NaLaSiO4 (Pnma, No. 62) / r²SCAN / energy above the ground-state hull 7 meV/atom / atomisation energy per atom 6.17 eV atom⁻¹ / theoretical density 4.52 g/cm^3
ThOs4As12 (Im-3, No. 204), mobile electrons / r2SCAN + SOC (remark: The undoped crystal's own electrons and holes change the coefficient by 10 μV/K or more up to 10¹⁹ per cm³ at 600 K and up to 10²⁰ at 900 K, and the second set's often at heavier doping and lower temperature too. Those values, of which some even have their sign reversed, hang on the gap, and on giving electrons and holes the same relaxation time. r2SCAN usually makes a gap too narrow. HSE06 gives these bands a gap of 0.65 eV) / Seebeck coefficient S at T = 300 K and doping concentration 1e+18 cm⁻³ -668 μV K⁻¹ / Seebeck coefficient S at T = 300 K and doping concentration 1e+19 cm⁻³ -470 μV K⁻¹ / Seebeck coefficient S at T = 300 K and doping concentration 1e+20 cm⁻³ -274 μV K⁻¹ / Seebeck coefficient S at T = 300 K and doping concentration 1e+21 cm⁻³ -97 μV K⁻¹